Calculated properties

1. O5U2 (C2/c, #15): r²SCAN+U DOS effective mass md* of the conduction band 4.0 m_e, effective density of states in the conduction band at 300 K 2e+20 per cm³, separation between the lowest conduction band and the next one of the same spin 0.07 eV, energy separation to the opposite-spin conduction band minimum 0.17 eV, density-of-states mass md* for holes 20 m_e, effective DOS Nv (T = 300 K) 2.3e+21 per cm³
2. melt-quenched amorphous Ta–Zr–O (16.5 at.% Ta, 14.1 at.% Zr and 69.4 at.% O): r²SCAN+rVV10 (remark: a learned potential made the glass) Cahill-Watson-Pohl minimum thermal conductivity at T = 300 K 0.90 W/(m K), Cahill–Pohl κ_min in the high-temperature limit 1.0 W/(m K), speed of sound (longitudinal) 4.72 km/s, vT 2.54 km/s
3. beta-K2SO4-type Cs2O4Se: r²SCAN shifted to the HSE06 gap absorption threshold for vertical transitions at α = 1 μm⁻¹ 7.00 eV, computed absorption onset relative to the band gap 0.93 eV, absorption threshold for vertical transitions at α = 10 μm⁻¹ 7.27 eV, direct optical absorption coefficient α at λ = 589 nm 0.00 per μm, photovoltaic efficiency limit of a 0.5 μm film from direct optical transitions 0.0 %
4. NaRbSe2Zn (I-4m2, #119): mBEEF orientationally averaged effective hole mass (harmonic average) 1.301 m_e
5. C7H12O10PbS (P-1, #2): r²SCAN+rVV10 elastic constant C44 13.5 GPa, elastic constant C55 13.6 GPa, elastic constant C66 8.0 GPa, elastic constant C14 2.4 GPa, elastic constant C15 -1.1 GPa, elastic constant C16 0.5 GPa
6. ordered Sn0.75Ge0.25Te (R3m, #160): r²SCAN+rVV10 modulus of rigidity (G) 23 GPa, E-modulus 57 GPa
7. Al5GaP3Sb3 (Pmm2, #25), N dopant on a P site (N_P) (site 2 of 2), 1/6 substitution: DFT (PBEsol) ΔE_sub 0.03 eV
8. La2Ru3RhSi4 (P-4m2): r2SCAN meta-GGA unscreened free-electron (Drude) plasma energy 3.85 eV, unscreened plasma energy (minimum over polarisation directions) 3.15 eV, lowest-energy plasmon 15.42 eV, solar absorptance αs (opaque) 49 %, VLT (10 nm film) 28 %, hyperbolic bandwidth 0.00 eV
9. CsI3Mn (P6_3/mmc, #194): r²SCAN+U+rVV10 average Bader volume of Cs 41.0 Å^3, average Bader volume of Mn 13.2 Å^3, average Bader volume of I 48.0 Å^3
10. AmEuO7Zr2 (Imma, #74): r2SCAN meta-GGA Eu-projected spin moment magnitude from a calculation with spin-orbit coupling 6.15 μ_B, Am-projected spin moment magnitude from a calculation with spin-orbit coupling 5.01 μ_B, total spin magnetic moment with spin-orbit coupling 11.82 μB per formula unit
11. Ge2N2O (Imm2, #44), (100) biaxial strain, ε∥ = +2%, ε⊥ = 0: DFT (PBEsol) mean nearest-neighbor separation 1.798 Å, distance from oxygen to the closest atom in its first coordination shell 1.773 Å, longest O–X distance (X = first-shell neighbor) 1.773 Å
12. BaGeHfN3Sc3 (Cmcm, #63): r2SCAN meta-GGA atomic volume 17.3 Å³ per atom
13. Mg3Pd3Ga8 (Immm): r2SCAN meta-GGA plasma frequency ωp 5.07 eV, root-mean-square Fermi velocity 7.82 ×10⁵ m/s, ρ·λ 15.6 ×10⁻¹⁶ Ω m², lowest Drude plasma frequency 4.10 eV, plasma frequency along the direction where it is highest 5.71 eV, figure of merit ρλ along the optimal transport axis 12.3 ×10⁻¹⁶ Ω m²
14. BaGePd2Sb (P4/nmm, #129): r2SCAN meta-GGA E_form -0.78 eV atom⁻¹
15. Co2Si (Pnma, #62): r²SCAN+DMFT at 600 K with a fixed double counting, paramagnetic DMFT bandgap Eg in the PM phase 0.0 eV, largest DMFT instantaneous on-site magnetic moment (z component) 1.37 μ_B, DMFT long-time local moment along one axis in the paramagnetic state, maximum over sites 0.24 μ_B [lab value: band gap = 0 eV (metallic, no gap)]
16. Cr2GaInO6 (Pm, #6): HSE06 hybrid DFT (remark: doubtful: the cells may differ in a second way, such as a distortion that only some of them made, so their differences needn't come from the stated change) frequency of the lowest Γ-point optical mode (negative values denote imaginary frequencies) 102.8 cm⁻¹
17. M'-DyO4Ta, evaluated at temperature T = 600 K: r2SCAN meta-GGA κL 3.7 W/(m K), κL (isotopically pure) 3.7 W/(m K), κ_lat (grain size 100 nm) 3.0 W/(m K), lattice thermal diffusivity αL 1.2 mm²/s, isochoric heat capacity Cv 3.13 MJ/(m³ K), Cv-weighted anharmonic phonon linewidth as % of frequency 4.2
18. B2BiFeO6 (R-3, #148), evaluated at temperature T = 300 K: r²SCAN+U phonon frequency below which 50% of the heat is carried for a grain size of 100 nm 82 cm⁻¹, phonon frequency below which 90% of the heat is carried for a grain size of 100 nm 265 cm⁻¹
19. BeMgP4Si2 (I-4, #82), Tb dopant on a Mg site (Tb_Mg): r²SCAN with HSE06 band edges (remark: 4f levels left out) E(+1/0) - E_VBM 1.93 eV, E_CBM - E(+1/0) 0.05 eV
20. CrCuMnO4 (Imma, #74): HSE06 hybrid DFT computed direct band gap 1.32 eV
21. CdPSb (C2, #5): r²SCAN+rVV10 and r²SCAN elastic constant C11 78.6 GPa, elastic constant C12 33.5 GPa, elastic constant C13 27.3 GPa, elastic constant C22 78.8 GPa, elastic constant C23 9.1 GPa, elastic constant C33 86.0 GPa
22. melt-quenched amorphous Zn–Ga–In–O (24.2 at.% Zn, 10.3 at.% Ga, 10.3 at.% In and 55.2 at.% O): r²SCAN+rVV10 (remark: a learned potential made the glass) optical relative permittivity ε_opt 4.13, static dielectric constant (electronic + ionic) 13.1
23. AgAl3Au4Sr2 (P-4m2, #115): r2SCAN meta-GGA interband contribution to ε2 at 0.5 eV 90, interband contribution to ε2 at 0.75 eV 51, interband contribution to ε2 at 1 eV 34, interband contribution to ε2 at 1.25 eV 26, interband contribution to ε2 at 1.5 eV 28, interband contribution to ε2 at 2 eV 11
24. LaCo5P3 (Cmcm), neutral P vacancy, site 8f at 0 0.38 0.54, P-rich: r2SCAN meta-GGA formation energy E_f 3.93 eV